DFT results

Formula; Space group; Theory; Result
TaNbW2S7O; Cm; PET-MAD-S 1.6 (machine-learned potential); cell volume (Z = 2) 438.3 Å³
Y2OTe2; #187; DFT (PBE); "cell volume (Z = 1) 139.6 Å³; volume per atom 27.92 Å³"
zincblende cadmium telluride; #216; PET-OMAD-S+D3(BJ) (machine-learned potential); cell volume (8 atoms) 263.7 Å³
Zr4Te3S; Pm; DFT (PBEsol); "cell volume (8 atoms) 177.9 Å³; volume per atom 22.23 Å³"
W2S3Se; #187; rev-vdW-DF2; "cell volume 223.4 Å³; number of formula units Z 2"
ScLiTe2; #227; DFT (r2SCAN); "cell volume 1672 Å³; number of formula units Z 16"
CdMg2; #225; DFT (LDA); "cell volume 283.7 Å³; number of atoms in the cell 12"
fcc titanium; -; EAM (force field); "cell volume (4 atoms) 71.72 Å³; volume per atom 17.93 Å³"
Ti3La2K2O10; #139; DFT (r2SCAN); "cell volume 447.8 Å³; number of formula units Z 2"
scandium(III) oxide; #114; DFT (PBE); "cell volume 292.2 Å³; number of atoms in the cell 20"
CuCaTeO5; #15; DFT (r2SCAN); "cell volume (32 atoms) 399.7 Å³; volume per atom 12.49 Å³"
LaPb2TaO6; C2/m; MACE-MPA-0 (machine-learned potential); "cell volume 316.7 Å³; number of atoms in the cell 20"
TiIrScSi2; #12; PET-OMat-S (machine-learned potential); "cell volume 321.9 Å³; number of atoms in the cell 20"
TiPdGe; P-62m; HSE03; cell volume (9 atoms) 139.2 Å³
ZnMgSe2; #123; SevenNet-0 (machine-learned potential); cell volume (4 atoms) 81.23 Å³
Rh6BaAs4; #187; DFT (r2SCAN); cell volume (11 atoms) 178.8 Å³
Sr3Li4Si2N6; #12; DFT (r2SCAN); "cell volume 380.4 Å³; number of formula units Z 2"
InS; Pnnm; DFT (r2SCAN); cell volume (Z = 4) 198.8 Å³
Ni12Pt3Fe; #123; MACE-MPA-0 (machine-learned potential); cell volume (Z = 1) 191.5 Å³
AlIn4As5; #160; r2SCAN+rVV10+SOC; "cell volume (hexagonal axes) 809.0 Å³; number of atoms in the cell 30"
hcp Nb; P63/mmc; revPBE; "cell volume (2 atoms) 37.63 Å³; volume per atom 18.81 Å³"
Co2Al2Pb; P-3m1; DFT (r2SCAN); cell volume (Z = 1) 76.84 Å³
SnHf3S8; #3; PET-OMAD-S (machine-learned potential); "cell volume 257.5 Å³; number of formula units Z 1"
Co2RuGeSi2; #99; PET-OMat-S (machine-learned potential); "cell volume 72.31 Å³; number of formula units Z 1"
Ti2CN; Pmmm; MACE-MPA-0 (machine-learned potential); "cell volume 158.0 Å³; number of atoms in the cell 16; volume per atom 9.876 Å³"
PdAg2H4; #139; DFT (PBE); cell volume (Z = 2) 152.4 Å³
Ti2Ta2N3; I4/mmm; r2SCAN+SOC; cell volume (Z = 2) 157.1 Å³
ScIn2P2Sb; P-6m2; PBE+D3(BJ); cell volume (6 atoms) 173.3 Å³
Pt2FeW; #123; PET-OMat-S (machine-learned potential); "cell volume 59.36 Å³; number of atoms in the cell 4"
RuFeNbLu; #216; DFT (r2SCAN); "cell volume 261.6 Å³; number of formula units Z 4; volume per atom 16.35 Å³"
AcPb2KCl8; #47; r2SCAN+rVV10; cell volume (12 atoms) 350.0 Å³
SnFe2BaO6; #123; DFT (r2SCAN); cell volume (10 atoms) 117.1 Å³